At the DFT (r2SCAN) level, SrRh3Cu2 (P6/mmm) shows a Fermi-level density of states of 0.58 per eV per atom. At the HSE06+BSE level, Cs2AlHF4 (P4/mmm) shows a binding energy E_bind of the lowest momentum-direct exciton of 1.327 eV, an EX (lowest bright state) of 5.031 eV and a 589 nm refractive index with excitonic contributions included of 1.553. At the DFT (r2SCAN) level, La3Al4Ge6 (P-3m1) shows a reflectivity at 450 nm of 47 %, a reflectivity at 550 nm of 45 %, a reflectivity at 633 nm of 43 % and a reflectivity at 650 nm of 44 %. At the r2SCAN+rVV10 level, ordered In0.875Al0.125Sb (F-43m) shows a root-mean-square displacement of In along one axis at 298 K of 0.127 Å, a root-mean-square displacement of Al along one axis at 298 K of 0.117 Å and a root-mean-square displacement of Sb along one axis at 298 K of 0.116 Å. According to PET-OMAD-S+D3(BJ) (machine-learned potential), Cu2CdSnSe3Te (Cm) (-1.5% biaxial strain in the (010) plane) has a frequency of the lowest Γ-point optical mode (negative values denote imaginary frequencies) of 35.31 cm-1. According to r2SCAN+rVV10 with HSE06 band edges, a Li substitutional on Ca in Ba2CaAl2P4 (C2/m) (growth conditions most conducive to defect formation) has a formation energy (EF = Eg/2) of 1.18 eV. According to r2SCAN+U, MnCr2SnO6 (R3) (temp. 600 K) has a Λ_median of heat-carrying phonons of 47 nm, a median vg of heat-carrying phonons of 3.7 km/s and a thermal-conductivity-weighted median phonon lifetime of 10 ps. At the hybrid DFT (HSE06) level, Co2PdPt5 (I4/mmm) (uniaxially strained by +2.4% along [001]) shows a frequency of the lowest Γ-point optical mode (negative values denote imaginary frequencies) of 64.74 cm-1. At the hybrid DFT (HSE06) level, La3SbN2 (Pmmn) shows a computed bandgap of 0.22 eV. At the hybrid DFT (HSE06) level, a complex of an Y substitutional on Zr and a Sr substitutional on Hf in ordered Hf0.5Zr0.5O2 (Pc) (ordered alloy structure) (remark: shallow levels aren't counted) shows a lowest stable charge state of -3 e. According to r2SCAN+rVV10, K6CoS4 (P63mc) has a cV(298 K) of 0.620 J g⁻¹ K⁻¹. At the DFT (r2SCAN) level, sphene (calcium titanium silicate) (C2/c) shows a Ti 3d electron count per atom (filled states) of 1.9, a centre of gravity of the occupied Ti 3d states with respect to the top of the valence band of -3.04 eV, a Si 3p electron count per atom (filled states) of 0.9, a centre of gravity of the occupied Si 3p states with respect to the top of the valence band of -4.00 eV, an O 2p electron count per atom (filled states) of 5.1 and a centre of gravity of the occupied O 2p states with respect to the top of the valence band of -2.25 eV. According to hybrid DFT (HSE06), N on O's site in kyanite (Al2SiO5) (P-1) (site 2i at 0.26 0.5 0.72) has a photoluminescence linewidth at 300 K for recombination of a conduction-band electron with the defect in charge state 0 of 0.88 eV. According to r2SCAN with HSE06 band edges, a Cu-on-Sc antisite in CuScHfS4 (Imma) (growth conditions most conducive to defect formation) (remark: further charges may be stable) has a formation energy (EF = Eg/2) of 0.97 eV. According to DFT (r2SCAN), the (001) surface of Nb2RuPtSn2 (I-42d) (ending in RuPt over Nb2Sn2, from the bulk band edges) has a valence band maximum below the vacuum level of 4.57 eV. According to DFT (r2SCAN), Rh2IrIn4 (R-3m) has an In 5p electron count per atom (filled states) of 2.0 and a centroid of the occupied In 5p PDOS (EF = 0) of -3.67 eV. According to hybrid DFT (HSE06), Ba2BiCoO6 (I4/mmm) has a computed bandgap of 1.34 eV. According to DFT (r2SCAN), AgAlTi2O6 (P-3m1) has a theoretical density of 5.13 g/cm^3, an energy above the convex hull of competing phases of 266 meV atom⁻¹ and a cohesive energy (E_coh) of 5.89 eV atom⁻¹. At the DFT (r2SCAN) level, Ti2NbMo2 (R-3m) shows a mean atomic volume of 16.4 Å^3/atom. When MgSe (Fm-3m) is measured, the density is 4.2 g/cm³ (rock salt). When MgSe (zinc blende, F-43m) is measured, the band gap is 4.05 eV (300 K). When MgSe (zincblende, F-43m) is measured, the band gap is 4.0 eV. At the HSE06+D3 level, rock-salt MgSe (Fm-3m) shows a computed smallest valence-to-conduction band separation at the same k-point of 3.94 eV, a bandgap calculated with spin–orbit coupling (SOC) of 2.61 eV, a theoretical density of 4.42 g/cm^3 and an energy above the convex hull of competing phases of -723 meV atom⁻¹. According to HSE06+SOC, the ZnTe–Hg0.0625Cd0.9375Se heterointerface, coherently strained to (110)-oriented ZnTe has a conduction band lineup (second layer measured from the first layer) of -1.424 eV, a valence band lineup (first layer measured from the second layer) of 0.693 eV, a computed band gap of the first layer of 1.989 eV and a computed band gap of the second layer of 1.258 eV. According to DFT (r2SCAN), CaLaMgZn (P4mm) has a ΔHf of -0.19 eV atom⁻¹. According to hybrid DFT (HSE06), Ti on La's site in amorphous La2O3 (mean over sites) (remark: this method failed its lab check; a learned potential made the glass) has a (+/0) charge transition level above the VBM of 3.61 eV, a (+/0) charge transition level below the CBM of 1.15 eV, a (0/−) charge transition level above the VBM of 4.15 eV and a (0/−) charge transition level below the CBM of 0.61 eV. At the DFT (r2SCAN) level, Y4PS2 (C2/m) shows a mean atomic volume of 24.2 Å^3/atom. At the hybrid DFT (HSE06) level, ZnRh2In (Fm-3m) (cell parameters taken from LiRh2In) shows a frequency of the lowest Γ-point optical mode (negative values denote imaginary frequencies) of 185.0 cm-1. At the r2SCAN+rVV10 level, Y3NTe3 (Pnma) shows an average Bader volume of Y of 15.9 Å3, an average Bader volume of N of 17.6 Å3 and an average Bader volume of Te of 42.1 Å3. At the r2SCAN with HSE06 band edges level, interstitial H in AgSnO(PO4) (C2/c) (remark: further charges may be stable) shows a number of unpaired electrons in the +1 charge state of 0.00 and a number of unpaired electrons in the 0 charge state of 1. According to DFT (r2SCAN), Ba2Au6SiBi (R-3m) has a ΔHf of -0.56 eV atom⁻¹. According to Boltzmann equation in r2SCAN+U, Ba3SrY8Cu4O20 (Pm) has a coherence fraction κC/κL at 300 K (r2SCAN+U, BTE) of 40.58 % and a r2SCAN+U average phonon linewidth-to-frequency ratio at 300 K of 4.3 %. According to DFT (r2SCAN), Ta6MoFe5 (Cmmm) has a 5d-projected local density of states at the Fermi level per eV per tantalum atom of 0.61, a 4d-projected local density of states at the Fermi level per eV per molybdenum atom of 0.28 and a 3d-projected local density of states at the Fermi level per eV per iron atom of 0.59. At the DFT (r2SCAN) level, ZrFe6Sn6 (P6/mmm) (remark: metallic, and in good metals electrons carry most of the heat) shows a B/G of 1.71, a longitudinal sound velocity of 4.90 km/s, a transverse speed of sound of 2.81 km/s, an average sound velocity of 3.12 km/s, a θD of 360 K and a lower limit of lattice thermal conductivity of 0.88 W/mK. According to hybrid DFT (HSE06), SrCuAlTe3 (P21/m) has a computed smallest valence-to-conduction band separation at the same k-point of 0.98 eV, a bandgap calculated with spin–orbit coupling (SOC) of 0.82 eV and a computed lowest direct bandgap including spin-orbit interaction of 0.92 eV.